1. rhombohedral Rb₃NbSeTe₃ (#160): optB88-vdW cell volume (hexagonal axes) 981.9 Å³, number of atoms in the cell 24
2. α-NaVO3 (C2/c): PBE volume of the unit cell (Z = 8) 598.1 Å³, volume per atom 14.95 Å³
3. cubic RuCrCoGa (#216): r2SCAN (remark: doubtful) cell volume V 199.0 Å³, number of atoms in the cell 16
4. Ga2PSb (P-4m2): PBEsol unit cell volume 96.36 Å³, number of formula units Z 1
5. orthorhombic NaGd₂ScS₅ (#63): PBE unit-cell volume (36 atoms) 848.2 Å³, volume per atom 23.56 Å³
6. CdMgZn4Te6 (Cm): r2SCAN volume of the conventional unit cell 731.4 Å³, number of formula units Z 2
7. cubic AgCu (#221): PBEsol unit cell volume 28.06 Å³, number of formula units Z 1, volume per atom 14.03 Å³
8. perovskite MgCNi₃: PBE volume of the unit cell (Z = 1) 55.79 Å³, volume per atom 11.16 Å³
9. Ti3WAl2C2 (P3m1): r2SCAN unit cell volume 108.4 Å³, number of formula units Z 1
10. orthorhombic AlBNAs (#25): PET-OMat-S (machine-learned potential) volume of the conventional unit cell 49.99 Å³, number of formula units Z 1, volume per atom 12.50 Å³
11. orthorhombic AgInSn (#46): r²SCAN+rVV10 unit-cell volume (Z = 4) 270.2 Å³
12. tetragonal LaRhGe (#129): r2SCAN conventional cell volume (Z = 2) 132.4 Å³, volume per atom 22.06 Å³
13. tetragonal NiCu₄ (#139): PET-OMat-S (machine-learned potential) conventional cell volume 115.3 Å³, number of atoms in the cell 10
14. NiCo2Te4 (Fd-3m): r2SCAN cell volume V 1173 Å³, number of formula units Z 8
15. Co2Pt2SiGe (P3m1): PBEsol cell volume V 80.24 Å³, number of atoms in the cell 6, volume per atom 13.37 Å³
16. rhombohedral germanium triphosphide (GeP₃) (#166): r2SCAN unit cell volume (hexagonal axes) 436.3 Å³, number of formula units Z 6, volume per atom 18.18 Å³
17. NaCl-type thulium arsenide: PBEsol volume of the unit cell 185.8 Å³, number of formula units Z 4
18. Ca2BiScO6 (P21/c): r2SCAN unit-cell volume 257.0 Å³, number of formula units Z 2
19. orthorhombic Sr₄ZnCd (#65): vdW-DF-C09 unit cell volume (12 atoms) 415.6 Å³, volume per atom 34.63 Å³
20. silicon-XII: PET-MAD-S 1.6 (machine-learned potential) cell volume (hexagonal axes) 436.6 Å³, number of atoms in the cell 24, volume per atom 18.19 Å³
21. rhombohedral Zn₃Al₅ (#166): HISS unit cell volume (hexagonal axes, Z = 3) 379.4 Å³
22. orthorhombic MgMn₂Au₂Sn (#44): PBEsol (remark: not the ground state) unit-cell volume (Z = 2) 215.5 Å³, volume per atom 17.96 Å³
23. fcc aluminum: PBEsol cell volume V (4 atoms) 64.70 Å³
24. Co3Ge2S2 (R-3m): BLYP cell volume (hexagonal axes) 317.8 Å³, number of atoms in the cell 21